Simulation summary

Q: What does r²SCAN+rVV10 with HSE06 band edges give for As on Se's site in PbSe2 in Pa-3?
A: The transition level above valence band (0/-1) is 0.01 eV, the transition level below conduction band (0/-1) is 0.91 eV, the transition level above valence band (-1/-2) is 0.03 eV, the transition level below conduction band (-1/-2) is 0.89 eV, the transition level above valence band (-2/-3) is 0.06 eV and the transition level below conduction band (-2/-3) is 0.86 eV.